Calculated properties

Y2Bi4O8Te in P42/mcm was studied in r2SCAN+rVV10, where its magnetic moment equals 0.00 μB per formula unit.

Within PBE, Fe2Cu9Bi2Sb in Amm2 is found to have a total spin moment of 0.00 μB/formula unit.

MgZr3C2N2 in P-4m2 was studied in r2SCAN, where its net magnetic moment equals 0.00 μB per formula unit.

CrNi9Al2 in P4/mmm was studied in r2SCAN, where its total spin moment per formula unit equals 0.25 μB.

Within r2SCAN+rVV10, Dy3Pd2In3 in Cmcm (remark: 4f moments left out) is found to have a magnetic moment of 0.00 μB/formula unit.

SrRu2Si in I4/mmm was studied in r2SCAN, where its magnetic moment equals 1.1 μB per formula unit.

ErP in Fm-3m was studied in PBEsol (remark: other calculations of this phase find no net moment), where its magnetic moment per formula unit equals 2.77 μB.

W4VN5 in I4/m was studied in BLYP (remark: another spin order may be lower), where its net magnetic moment per f.u. equals 2.21 Bohr magnetons.

Within r2SCAN+rVV10, Y2CoRuI in P63mc (remark: the magnetic order is undecided) is found to have a net magnetic moment of 1.92 μB per formula unit.

Within r2SCAN, HfCu4Cd in F-43m is found to have a net magnetic moment of 0.00 μB per formula unit.

Within r2SCAN+U, La2YCrO6 in P21/c is found to have a total magnetic moment of 0.00 μB/formula unit.

Within r2SCAN, TiBe in Pm-3m is found to have a magnetic moment per formula unit of 0.00 μB.

Ba3ZnTa2O9 in P-3m1 was studied in r2SCAN, where its net moment equals 0.00 μB/formula unit.

Ca3Fe2O5Cl2 in I4/mmm was studied in r2SCAN+U+rVV10, where its net magnetic moment equals 0.00 μB/formula unit.

Within r2SCAN+rVV10, CsSb4O6I in P6/mmm is found to have a net magnetic moment of 0.00 μB per formula unit.

Within PBEsol, CoCu2 in C2/m (remark: another spin order may be lower) is found to have a total spin moment per formula unit of 1.60 μB.

trizirconium tetranitride (Zr3N4) in Cmmm was studied in r2SCAN, where its net magnetic moment equals 0.00 μB/formula unit.

MgRh2Sn2 in P-3m1 was studied in HSE06, where its total magnetic moment equals 0.00 μB per formula unit.

Within r2SCAN, Cr4Al13Ge4 in F-43m is found to have a total spin moment of 2.45 μB per formula unit.

zincochromite (zinc chromite) was studied in PBE (remark: not the ground state), where its magnetic moment per formula unit equals 6.00 μB.

MgCo5 in P-62m was studied in PBEsol (remark: another spin order may be lower), where its magnetic moment equals 7.26 μB/formula unit.

Within vdW-DF, Mn4Pt2CuAg in C222 (remark: not the ground state) is found to have a net magnetic moment of 16.11 μB per formula unit.

Within r2SCAN, IrSbI in P21/c is found to have a magnetic moment of 0.00 μB per formula unit.

Within r2SCAN, Sc3Ir3Ge2B in P-62m is found to have a magnetic moment of 0.00 μB per formula unit.